Calculated properties

glassy In2O3–Ga2O3–ZnO (57 mol% In2O3, 29.9 mol% Ga2O3, 13.1 mol% ZnO) by r²SCAN+rVV10 (remark: a learned potential made the glass) → high-frequency dielectric constant 4.19, zero-frequency dielectric constant 14.9
BiInSe3 (Cmc21), electrons by r²SCAN + SOC (remark: The undoped crystal's own electrons and holes change the coefficient by 10 μV/K or more up to 10¹⁸ per cm³ at 900 K, and the second set's often at heavier doping and lower temperature too. Those values hang on the gap, and on giving electrons and holes the same relaxation time. r2SCAN usually makes a gap too narrow. HSE06 gives these bands a gap of 1.15 eV) → Seebeck coefficient (1e+18 cm⁻³ doping, 300 K) -333 μV/K, Seebeck coefficient (1e+19 cm⁻³ doping, 300 K) -157 μV/K, Seebeck coefficient (1e+20 cm⁻³ doping, 300 K) -86 μV/K, Seebeck coefficient (1e+21 cm⁻³ doping, 300 K) -40 μV/K
NbVAu (Cm) by DFT (r2SCAN) → plasma energy 2.55 eV, root-mean-square Fermi velocity 2.39 ×10⁵ m/s, interconnect figure of merit ρλ 19.8 ×10⁻¹⁶ Ω m², minimum plasma energy ħω_p 1.86 eV, highest plasma frequency ωp in any direction 3.33 eV, ρλ along the most favorable axis 12.1 ×10⁻¹⁶ Ω m²
Y3Pd2Zn7 (R-3m) by DFT (r2SCAN) → ρ × λ (worst axis) 15.1 ×10⁻¹⁶ Ω m²
BiNi2BP2O10 (P21/m), at 300 K by r²SCAN+U → phonon frequency below which 50% of the heat is carried for a grain size of 100 nm 66 cm⁻¹, phonon frequency below which 90% of the heat is carried for a grain size of 100 nm 268 cm⁻¹
Cd2UF8 (I-42m) by r²SCAN+U → calculated band gap Eg 1.79 eV
BaAu12 (I4/mmm) by DFT (r2SCAN) → N(EF) including spin-orbit coupling 0.24 per eV per atom
RbEuPO4 (Pnma) by DFT (r2SCAN) → nearest-neighbour P–O distance 1.54 angstrom, nearest-neighbour Eu–O distance 2.56 angstrom, nearest-neighbour Rb–O distance 2.77 angstrom
NiCo3Ru (Cmcm) by DFT (r2SCAN) → density of electronic states g(E) within roughly 0.4 eV on either side of the Fermi level 1.023 states/eV per atom, spin polarisation near the Fermi level -37.06 %, maximum site-projected spin moment 1.927 μB
TaMo2 (I4/mmm) by DFT (r2SCAN) → Vzz(Ta) 0.95 ×10²¹ V/m², quadrupole asymmetry parameter for tantalum 0.00, modulus of the tantalum nuclear quadrupole coupling e²Qq/h 72.5 MHz, highest Ta NQR frequency 15.5 MHz, Vzz(Mo) 0.02 ×10²¹ V/m²
Sc2Se3 (C2/m) by r²SCAN + SOC (remark: The undoped crystal's own electrons and holes change the coefficient by 10 μV/K or more up to 10¹⁸ per cm³ at 900 K, and the second set's often at heavier doping and lower temperature too. Those values hang on the gap, and on giving electrons and holes the same relaxation time. r2SCAN usually makes a gap too narrow. HSE06 gives these bands a gap of 1.24 eV) → intrinsic Seebeck coefficient at 600 K -51 μV/K, intrinsic Seebeck coefficient at 900 K -48 μV/K
Ba7Ag(BO3)6 (P-1) by DFT (r2SCAN) → n(O 2p) per atom summed over filled states 5.1, occupied O 2p band centre relative to the VBM -2.52 eV
Bi2Mo2O7 (Fd-3m) by DFT (r2SCAN) → magnetic moment per atom 0.36 Bohr magnetons per atom
Ca4SiP (I41/amd) by DFT (r2SCAN) → plasma energy 2.53 eV, root-mean-square Fermi velocity 4.03 ×10⁵ m/s, interconnect figure of merit ρλ 31.8 ×10⁻¹⁶ Ω m², minimum plasma energy ħω_p 2.22 eV, highest plasma frequency ωp in any direction 2.67 eV, ρλ along the most favorable axis 28.4 ×10⁻¹⁶ Ω m²
CuCrSnTe4 (Imma) by r²SCAN+rVV10 → Cu 3d partial density of states at the Fermi level per eV per Cu atom 0.18, Cr 3d partial density of states at the Fermi level per eV per Cr atom 0.076, Sn 5s partial density of states at the Fermi level per eV per Sn atom 0.077, Sn 5p partial density of states at the Fermi level per eV per Sn atom 0.045, Te 5s partial density of states at the Fermi level per eV per Te atom 0.004, Te 5p partial density of states at the Fermi level per eV per Te atom 0.27
melt-quenched amorphous Co73Hf20Zr7 (at.%) by DFT (r2SCAN) (remark: a learned potential made the glass) → density ρ 10.4 g cm⁻³
RaMnP2O7 (P-1) by r²SCAN+U shifted to the HSE06 gap → lowest photon energy with direct absorption coefficient α_dir ≥ 1 μm⁻¹ 6.21 eV, calculated absorption onset energy minus bandgap 0.84 eV, lowest photon energy with direct absorption coefficient α_dir ≥ 10 μm⁻¹ 7.63 eV, absorption coefficient at 589 nm from direct transitions 0.00 per μm, maximum theoretical PV efficiency for a 0.5-micrometer-thick absorber (direct absorption only) 0.0 %
Ba2Ag3Se2S2 (I4/mmm) by r²SCAN+rVV10 → single-crystal elastic constant C11 116 GPa, single-crystal elastic constant C12 22.7 GPa, single-crystal elastic constant C13 36.8 GPa, single-crystal elastic constant C33 54.3 GPa, single-crystal elastic constant C44 22.1 GPa, single-crystal elastic constant C66 9.7 GPa
CuNi3Se4 (P-4m2) by DFT (r2SCAN) (remark: metallic, and in good metals electrons carry most of the heat) → bulk/shear modulus ratio 5.60, longitudinal elastic wave velocity (vl) 4.00 km s⁻¹, speed of sound (transverse waves) 1.52 km s⁻¹, average speed of sound 1.72 km s⁻¹, θD 192 K, minimum phonon thermal conductivity 0.55 W/m·K
Rb2PoS3 (P21/c) by r²SCAN+rVV10 → Vzz(Po) -49.9 ×10²¹ V/m², quadrupole asymmetry parameter for polonium 0.06
Ca2VO3 (C2/m), temperature: 300, mass of: V, mass: 10.0 by Boltzmann equation in r²SCAN+U, with V's mass set to 10 (remark: without scattering by spins) → r2SCAN+U phonon thermal conductivity in the b direction at room temperature from the Boltzmann transport equation with one element's atomic mass changed 21.00 W/m·K, lattice thermal conductivity along the c axis at room temperature (BTE, r2SCAN+U, one element's mass altered) 20.78 W/m·K
Bi5CuS8 (F-43m) by r²SCAN+rVV10 → hull distance 91 meV per atom, E_coh 3.30 eV/atom, density ρ 6.14 g cm⁻³, SOC-corrected formation energy -0.226 eV/atom
Sr2Rh5Zn12 (R-3m) by DFT (r2SCAN) → n(Rh 4d) per atom summed over filled states 8.7, occupied Rh 4d band center relative to the Fermi level -2.46 eV, n(Zn 3d) per atom summed over filled states 10, occupied Zn 3d band center relative to the Fermi level -7.46 eV
C28H32N2O4S4 (P-1) by r²SCAN+rVV10 shifted to the HSE06 gap → lowest photon energy with direct absorption coefficient α_dir ≥ 1 μm⁻¹ 4.60 eV, calculated absorption onset energy minus bandgap 0.08 eV, lowest photon energy with direct absorption coefficient α_dir ≥ 10 μm⁻¹ 5.07 eV, absorption coefficient at 589 nm from direct transitions 0.00 per μm, maximum theoretical PV efficiency for a 0.5-micrometer-thick absorber (direct absorption only) 0.0 %
Sr2I3Cl (C2/m) by r²SCAN+rVV10 → calculated band gap Eg 4.07 eV
Ag2HgSnSe4 (Pmn21), electrons by HSE06 + SOC → Seebeck coefficient (1e+18 cm⁻³ doping, 900 K) -221 μV/K, Seebeck coefficient (1e+19 cm⁻³ doping, 900 K) -149 μV/K
C8H16CuIN4S2 (C2/c) by r²SCAN+rVV10 → modulus of the sulfur nuclear quadrupole coupling e²Qq/h 35.4 MHz, highest S NQR frequency 17.8 MHz, Vzz(I) 20.6 ×10²¹ V/m², quadrupole asymmetry parameter for iodine 0.13, modulus of the iodine nuclear quadrupole coupling e²Qq/h 343 MHz, highest I NQR frequency 103 MHz
(010)-oriented B-phase vanadium dioxide surface by DFT (r2SCAN) → surface formation energy 0.83 J m-2
GaV2O5 (P-1) by r²SCAN+U → hull distance 1 meV per atom, density ρ 5.09 g cm⁻³
Bi2GeO5 (Cmc21) by DFT (r2SCAN) → single-crystal elastic constant C44 41.6 GPa, single-crystal elastic constant C55 42.1 GPa, single-crystal elastic constant C66 56.8 GPa
α-quartz silica (P3221), CB electrons by r²SCAN + SOC → Seebeck coefficient (1e+18 cm⁻³ doping, 600 K) -494 μV/K, Seebeck coefficient (1e+19 cm⁻³ doping, 600 K) -298 μV/K, Seebeck coefficient (1e+20 cm⁻³ doping, 600 K) -124 μV/K
NaPr(SeO4)2 (P-1), O self-interstitial by r²SCAN with HSE06 band edges (remark: 4f levels left out) → (-1/-2) CTL above the VBM 3.42 eV, (-1/-2) CTL below the CBM 2.36 eV